Calculated properties

With HSE06, we obtain for tantalum niobium vanadium oxide (TaNbV2O6) [R3] a calculated minimum direct band gap of 1.49 eV.